| Crystal | Space group | Case | Theory | Remark | Result |
|---|---|---|---|---|---|
| C3H5AgOS2 | P21/c, #14 | - | r2SCAN+rVV10 | - | vibrational entropy (50 K) 28 J/(mol K); vibrational entropy (100 K) 70 J/(mol K); vibrational entropy (200 K) 138 J/(mol K); vibrational entropy (298 K) 190 J/(mol K); vibrational entropy (600 K) 310 J/(mol K); vibrational entropy (1000 K) 424 J/(mol K) |
| B3NiV | Cmcm, #63 | - | r2SCAN | - | energy above hull 0.0 meV/atom; cohesive energy 6.15 eV/atom; states at Fermi level 0.37 per eV per atom; unenhanced Sommerfeld coefficient 4.30 mJ/(mol K²); density 6.02 g/cm³ |
| InB4O7 | Pmn21 | - | r2SCAN | - | isochoric heat capacity (50 K) 17 J/(mol K); isochoric heat capacity (100 K) 44 J/(mol K); isochoric heat capacity (200 K) 102 J/(mol K); isochoric heat capacity (298 K) 154 J/(mol K); isochoric heat capacity (600 K) 240 J/(mol K); isochoric heat capacity (1000 K) 275 J/(mol K) |
| Ru2Y3 | I4/mmm, #139 | - | r2SCAN+rVV10 | - | energy above hull 0.0 meV/atom; cohesive energy 5.60 eV/atom; states at Fermi level 0.44 per eV per atom; unenhanced Sommerfeld coefficient 5.20 mJ/(mol K²); density 6.93 g/cm³ |
| Al3Cu7Y2 | P2/m, #10 | - | r2SCAN | - | energy above hull 0.0 meV/atom; cohesive energy 4.25 eV/atom; states at Fermi level 0.41 per eV per atom; unenhanced Sommerfeld coefficient 11.5 mJ/(mol K²); density 6.34 g/cm³ |
| BaZn2P2 | I4/mmm | - | r2SCAN | - | vibrational entropy (50 K) 24.5 J/(mol K); vibrational entropy (100 K) 67.0 J/(mol K); vibrational entropy (200 K) 133.5 J/(mol K); vibrational entropy (298 K) 179.0 J/(mol K); vibrational entropy (600 K) 263.0 J/(mol K); vibrational entropy (1000 K) 326.0 J/(mol K) |
| Ge3La2PRu4 | P4mm, #99 | - | r2SCAN | - | energy above hull 3 meV/atom; cohesive energy 5.66 eV/atom; states at Fermi level 0.39 per eV per atom; unenhanced Sommerfeld coefficient 9.3 mJ/(mol K²); density 8.41 g/cm³ |
| GaSn2Zn | P4/mmm, #123 | - | r2SCAN | - | energy above hull 245 meV/atom; cohesive energy 2.46 eV/atom; states at Fermi level 0.43 per eV per atom; unenhanced Sommerfeld coefficient 4.04 mJ/(mol K²); density 7.02 g/cm³; formation energy with spin-orbit coupling 0.249 eV/atom |
| N4TiZr3 | Pmm2, #25 | - | PBEsol+DMFT | - | electronic heat capacity coefficient γ 5.776 mJ/(mol K²) |
| Ba2SrRuO6 | I4/m | -1.5% biaxial strain in the (001) plane | PBEsol+DMFT | not the ground state | electronic heat capacity coefficient γ 73.59 mJ/(mol K²) |
| CoNiAl2 | P4/mmm | - | r2SCAN | - | energy above hull 0.0 meV/atom; cohesive energy 4.76 eV/atom; states at Fermi level 0.25 per eV per atom; unenhanced Sommerfeld coefficient 2.40 mJ/(mol K²); density 6.11 g/cm³ |
| CsSe2 | C2/c | - | r2SCAN+rVV10 | - | energy above hull 10 meV/atom; cohesive energy 2.91 eV/atom; states at Fermi level 0.06 per eV per atom; unenhanced Sommerfeld coefficient 0.39 mJ/(mol K²); density 4.58 g/cm³ |
| Nb6NiRu | Pm-3 | - | r2SCAN | - | energy above hull 42 meV/atom; cohesive energy 6.34 eV/atom; states at Fermi level 0.83 per eV per atom; unenhanced Sommerfeld coefficient 15.76 mJ/(mol K²); density 8.93 g/cm³ |
| Fe3GaGe2 | P6/mmm, #191 | - | PBEsol+DMFT | - | electronic heat capacity coefficient γ 112.98 mJ/(mol K²) |
| SrLaCoO4 | Cmcm | - | r2SCAN+U | - | vibrational entropy (50 K) 8.4 J/(mol K); vibrational entropy (100 K) 37.1 J/(mol K); vibrational entropy (200 K) 100.1 J/(mol K); vibrational entropy (298 K) 152.6 J/(mol K); vibrational entropy (600 K) 261.8 J/(mol K); vibrational entropy (1000 K) 347.9 J/(mol K) |
| BiNa3O4 | P2/c, #13 | - | a learned potential, harmonic, on a structure that the potential relaxed and DFT didn't | - | ratio of the lowest phonon gap's upper edge to its lower (1 if there is no gap) by a learned potential 1; zero-point energy by a learned potential 54.8 meV per atom; vibrational entropy at 298 K by a learned potential 178.4 J/(mol K) |
| F2La2OSe | R-3m, #166 | - | r2SCAN | - | isochoric heat capacity (50 K) 35.4 J/(mol K); isochoric heat capacity (100 K) 80.4 J/(mol K); isochoric heat capacity (200 K) 121.2 J/(mol K); isochoric heat capacity (298 K) 135.0 J/(mol K); isochoric heat capacity (600 K) 145.8 J/(mol K); isochoric heat capacity (1000 K) 148.2 J/(mol K) |
| As4Cd2Sn | Pnma, #62 | - | r2SCAN+rVV10 | - | vibrational entropy (50 K) 48.3 J/(mol K); vibrational entropy (100 K) 115.5 J/(mol K); vibrational entropy (200 K) 214.2 J/(mol K); vibrational entropy (298 K) 279.3 J/(mol K); vibrational entropy (600 K) 398.3 J/(mol K); vibrational entropy (1000 K) 486.5 J/(mol K) |
| SrNbO3 | Pnma | - | r2SCAN | - | energy above hull 0.0 meV/atom; cohesive energy 6.45 eV/atom; states at Fermi level 0.26 per eV per atom; unenhanced Sommerfeld coefficient 3.05 mJ/(mol K²); density 5.80 g/cm³ |
| Au3Ca3Cu | C2/m, #12 | - | r2SCAN | - | energy above hull 41 meV/atom; cohesive energy 3.61 eV/atom; states at Fermi level 0.48 per eV per atom; unenhanced Sommerfeld coefficient 7.98 mJ/(mol K²); density 7.90 g/cm³; formation energy with spin-orbit coupling -0.698 eV/atom |
| amorphous CoTaW (atomic ratio Co:Ta:W = 84:10:6) | - | - | r2SCAN | a learned potential made the glass; some cells are partly ordered | vibrational entropy at 300 K 3.81 k_B per atom; zero-point energy 34.1 meV/atom |
| CaIn6 | P4/nbm, #125 | - | r2SCAN | - | cohesive energy 2.60 eV/atom; states at Fermi level 0.37 per eV per atom; unenhanced Sommerfeld coefficient 6.09 mJ/(mol K²); density 6.32 g/cm³ |
| Cd2InNaTe4 | I-42m, #121 | - | r2SCAN+rVV10, harmonic, at constant volume | - | harmonic heat capacity at 298 K by r2SCAN 193.6 J/(mol K) |
| CaRh4Sn4Sr | Cmmm, #65 | -1.5% uniaxial strain along [001] | PBEsol+DMFT | - | electronic heat capacity coefficient γ 8.96 mJ/(mol K²) |